DFT results

DFT (r2SCAN) gives SrAu2InGa [I-4m2] a zz component of the Sr electric-field-gradient tensor in its principal axis system of 4.75 ×10²¹ V/m², a Sr-site field-gradient asymmetry parameter of 0.00, a Sr NQCC (absolute value) of 35.0 MHz, a highest nuclear quadrupole resonance frequency of strontium of 5.84 MHz, a zz component of the In electric-field-gradient tensor in its principal axis system of -5.58 ×10²¹ V/m² and an In-site field-gradient asymmetry parameter of 0.00. PBEsol+DMFT gives a neutral oxygen vacancy defect (Vac_O) (next to 3 Rh and 1 Zn) in MgO₈Rh₃Zn₂ [R3̄m] (supercell of 28 atoms) a highest long-lived on-site d-electron moment in the paramagnetic (PM) phase of 0.000 μ_B and a largest instantaneous d-shell magnetic moment of 1.119 μ_B. BLYP predicts that α-indium(I) chloride (remark: it relaxed far from the starting structure) has a formation energy from the elements of -1.0 eV atom⁻¹. Experiment gives it a formation enthalpy of -186.2 kJ/mol (cubic, 298 K). r2SCAN+rVV10 predicts that Ba₂STe [R3̄m] (at a temperature of 600 K) has a percentage ratio of third-order to harmonic forces under classical thermal sampling of 28, a four-phonon percentage of the total scattering rate of heat-carrying phonons of 15 and a percentage of lattice thermal conductivity from wave-like tunnelling of 7. r2SCAN + spin-orbit coupling gives n-type carriers in BaO₆Sc₂Sr₂ [I4/mmm] a Seebeck coefficient at 600 K and a carrier concentration of 1e+18 cm⁻³ of -603 uV/K, a Seebeck coefficient at 600 K and a carrier concentration of 1e+19 cm⁻³ of -405 uV/K, a Seebeck coefficient at 600 K and a carrier concentration of 1e+20 cm⁻³ of -207 uV/K and a Seebeck coefficient at 600 K and a carrier concentration of 1e+21 cm⁻³ of -42 uV/K. r2SCAN+rVV10 with HSE06 band edges gives WTeSe/W₀.₅Mo₀.₅Se₂ bilayer a barrier height for electrons going from W0.5Mo0.5Se2 to WTeSe of -0.221 eV. DFT (r2SCAN) predicts that Al₃O₆Sc [Pca2₁] has a net magnetic moment μ of 0.0 Bohr magnetons per atom. r2SCAN+rVV10 predicts that the AlB2-type YSi₂ (101̄0)/V₃Ge (110) interface has a W_sep of 4.94 J m⁻², a shortest interfacial contact distance of 2.43 Å and a contact potential across the interface of 0.719 eV. r2SCAN+rVV10 gives I₄O₃Pr₄ [Pmm2] (remark: 4f levels left out) a calculated minimum vertical gap between the valence and conduction bands of 1.28 eV, a calculated band gap including spin-orbit coupling of 0.91 eV and a calculated E_g^dir (with SOC) of 1.23 eV. r2SCAN with HSE06 band edges gives interstitial N in Sr(SCN)2 [C2/c] (in equilibrium with the phases into which the crystal would decompose) an E_f(q = -3, E_F = E_VBM) of 13.02 eV. DFT (r2SCAN) predicts that the S 2p core level of PbS [Cmcm] (reference: 2H-TaS2, in space group 194) has a BE relative to the VBM of 160.27 eV, a core-level binding energy shift of -0.54 eV, a core-level shift excluding final-state screening of -0.56 eV and a final-state contribution to the core-level shift of 0.03 eV. DFT (r2SCAN) predicts that BaCuO₇P₂ [P1̄] has a G-modulus of 32.9 GPa, an elastic modulus (E) of 84.5 GPa, a negative ratio of transverse to axial strain of 0.28, a mass density of 4.36 g cm⁻³, a hydrostatic bulk modulus of 56.5 GPa and a Ranganathan–Ostoja-Starzewski anisotropy index of 1.8.